Calculated properties

Compound; Symmetry; Case; Method; Remark; Result
VSn2S3Te2Se; Cm; -; rev-vdW-DF2; doubtful; average DOS within approximately ±0.2 eV of the Fermi level 0.434 states/eV per atom
CuSnBi; R-3m; -; LDA; doubtful; average DOS within approximately ±0.2 eV of the Fermi level 0.385 states/eV per atom
CoNi3Cu2(0001) surface; P-3m1; 18.2 Å thick layer; PBEsol; -; "average DOS within approximately ±0.2 eV of the Fermi level 1.215 states/eV per atom; spin polarization around the Fermi energy -71.43 %; largest atomic spin magnetic moment 1.808 μB"
Cu2HgPbSe2Te2; C2; -3% strain along [001], no Poisson relaxation; PBEsol; -; "average DOS within approximately ±0.2 eV of the Fermi level 0.245 states/eV per atom; E_strained − E_unstrained 5.411 meV atom⁻¹; uniaxial normal stress (compression negative) -2.068 GPa"
Ti3WIr2; -; (110) film, about 9 Å thick ({110} on the underlying cubic axes), with Ni for the outermost Ir; HSE03; -; average DOS within approximately ±0.2 eV of the Fermi level 0.739 states/eV per atom
AgZn3; I4/mmm; on the lattice of PdZn3; r2SCAN; -; "average DOS within approximately ±0.2 eV of the Fermi level 0.232 states/eV per atom; directionally averaged bare plasma frequency 9.152 eV; in-plane Drude plasma frequency 9.373 eV; c-axis Drude plasma frequency 8.693 eV; ρ_0λ averaged over transport directions 8.840 10⁻¹⁶ Ω m²; ρ_0λ within the basal plane 8.560 10⁻¹⁶ Ω m²"
Ca4Ir2Rh2AlGa; C2; -; HSE06; -; average DOS within approximately ±0.2 eV of the Fermi level 0.296 states/eV per atom
MgPt2In; P4/mmm; -; WC; -; "average DOS within approximately ±0.2 eV of the Fermi level 0.253 states/eV per atom; Fermi-surface average of v_F 9.953 10⁵ m/s"
ZrAg2In; P4mm; -; LDA; -; "average DOS within approximately ±0.2 eV of the Fermi level 0.626 states/eV per atom; Fermi-surface average of v_F 4.672 10⁵ m/s"
Au5AgSb; P4/mmm; biaxial ε_∥ = -3%, (100) plane; rSCAN; -; average DOS within approximately ±0.2 eV of the Fermi level 0.357 states/eV per atom
TaPdTe4; Cm; constrained to the VPdTe4 lattice; r2SCAN+rVV10; -; average DOS within approximately ±0.2 eV of the Fermi level 0.495 states/eV per atom
rhombohedral perovskite LaCuO3; -; uniaxially strained by +2.4% along [11-20]; WC; -; "average DOS within approximately ±0.2 eV of the Fermi level 0.277 states/eV per atom; E_strained − E_unstrained 2.159 meV atom⁻¹; uniaxial normal stress (compression negative) 3.431 GPa"